DFT results

At the r2SCAN+rVV10 level, Sb2S3 (100) covered by CaCd2P2 (0001) shows a work of separation of 0.37 J/m², a shortest distance across of 2.67 Å and an interface dipole of -0.05 eV.
At the r2SCAN with spin–orbit coupling level, free holes in orthorhombic SrB4O7 (space group Pmn21) (remark: The holes are so heavy that they may hop rather than move in bands, which the calculation assumes) shows a Seebeck coefficient at 300 K (doping 1e+18 per cm³) of 765 μV/K, a Seebeck coefficient at 300 K (doping 1e+19 per cm³) of 567 μV/K, a Seebeck coefficient at 300 K (doping 1e+20 per cm³) of 369 μV/K and a Seebeck coefficient at 300 K (doping 1e+21 per cm³) of 173 μV/K.
According to r2SCAN, YbAlPO (space group Pmc21) has a mean Bader basin volume (Yb) of 17.3 Å³, a mean Bader basin volume (Al) of 4.9 Å³, a mean Bader basin volume (P) of 36.2 Å³ and a mean Bader basin volume (O) of 16.1 Å³.
At the r2SCAN level, orthorhombic MoV (space group Cmmm) shows a bulk modulus of 234 GPa.
According to r2SCAN, monoclinic Ag2SrGeSe2S2 (space group C2) has a mean electronic permittivity of 6.63.
According to HSE06 with spin–orbit coupling, orthorhombic Ir2CaB2 (space group Fddd) has a undoped carriers of each sign (300 K) of 7.6e+20 per cm³, a undoped carriers of each sign (600 K) of 7.9e+20 per cm³ and a undoped carriers of each sign (900 K) of 8.5e+20 per cm³.
According to WC, cubic Zn2Ge (space group Fm-3m) has a lowest optical phonon at the zone centre (negative if imaginary) of 164.1 cm⁻¹.
According to r2SCAN+rVV10, rhombohedral RuY7I12 (space group R-3) has a hydrostatic bulk modulus of 21.2 GPa.
At the r2SCAN and r2SCAN+rVV10 level, tetragonal ordered Cd0.5Zn0.5Te (space group I-42d) shows a largest Pockels coefficient of 5.29 pm/V, a largest n3r of 113 pm/V and a largest n3r over the permittivity along the field of 10.8 pm/V.
According to vdW-DF3-opt1, tetragonal AlCu2BSe4 (space group I-4) (uniaxial strain ε = +1.5% along [001]) has an energy relative to the unstrained cell of 0.839 meV/atom and a uniaxial stress, positive in tension of 1.042 GPa.
According to r2SCAN+U with the gap of HSE06, with independent particles, rhodochrosite (MnCO3) has a film's extinction coefficient k at 365 nm of 0.00 and a film's refractive index n at 365 nm of 1.81.
According to r2SCAN, the (11-2) surface plane of monoclinic WSr2O5 (space group C2/c) (top layer O, then 2 O, 2 O and 2 Sr) has an outer atoms move out from slab middle (O) of -0.05 Å.
According to r2SCAN with HSE06 band edges, the O_i defect in orthorhombic Na2UO9P2 (space group Pna21) has a transition level above valence band (+1/0) of 1.33 eV, a transition level below conduction band (+1/0) of 2.98 eV, a transition level above valence band (0/-2) of 2.99 eV and a transition level below conduction band (0/-2) of 1.32 eV.
According to HSE06, the neutral V_La defect (site 1 of 3) in hexagonal Ir3La7 (space group P63mc) (40 atoms per supercell) has a density of states within about 0.4 eV of the Fermi level of 0.866 states/eV per atom.
According to r2SCAN, fcc Co has a vibrational free energy (50 K) of 39 meV/atom, a vibrational free energy (100 K) of 37 meV/atom, a vibrational free energy (200 K) of 25 meV/atom, a vibrational free energy (298 K) of 2 meV/atom, a vibrational free energy (600 K) of -110 meV/atom and a vibrational free energy (1000 K) of -318 meV/atom.
According to r2SCAN, the (001) surface plane of orthorhombic Bi2Ti (space group Fddd) has a surface energy of 0.67 J/m2.
According to r2SCAN, orthorhombic TiSi2O6 (space group C222) has a hole mass (harmonic mean over directions) of 2.102 m_e.
According to r2SCAN shifted to the HSE06 gap, monoclinic ScBi2Li3S6 (space group C2/m) has a refractive index at long wavelengths of 2.83, an electronic permittivity of 8.04, a refractive index at 589 nm of 3.12, a birefringence at long wavelengths of 0.221, a birefringence at 589 nm of 0.331 and an onset of direct absorption at 1 per μm of 2.99 eV.
At the r2SCAN+rVV10 with HSE06 band edges level, the Co_Mg defect in orthorhombic ordered Mg0.5Zn0.5Se (space group Pmn21) (at the chemical potential limit most favorable to the defect) shows a formation energy with Fermi level in mid gap of 0.15 eV.
According to r2SCAN, Sr3Nb4O12 (space group Im-3) has a shear modulus of 106 GPa and a Young's modulus of 266 GPa.
At the r2SCAN+U+rVV10 level, K6VBr8 (space group Fm-3m) shows an electrons per atom (filled shells, K 3p) of 6.0, a band centre from the valence band top (filled shells, K 3p) of -13.21 eV, an electrons per atom (filled shells, V 3d) of 3.6, a band centre from the valence band top (filled shells, V 3d) of -0.61 eV, an electrons per atom (filled shells, Br 4p) of 5.7 and a band centre from the valence band top (filled shells, Br 4p) of -2.42 eV.
According to r2SCAN, trigonal NbHfBa2Te6 (space group P3) has a formation energy of -1.26 eV/atom.
At the r2SCAN level, monoclinic Pd5Ni7 (space group C2/m) shows a mean Bader basin volume (Ni) of 11.1 Å³ and a mean Bader basin volume (Pd) of 14.9 Å³.
According to r2SCAN, ErMo2Al4 (space group I4/mmm) has an elastic constant (C11) of 256 GPa, an elastic constant (C12) of 105 GPa, an elastic constant (C13) of 60.1 GPa, an elastic constant (C33) of 328 GPa, an elastic constant (C44) of 79.9 GPa and an elastic constant (C66) of 116 GPa.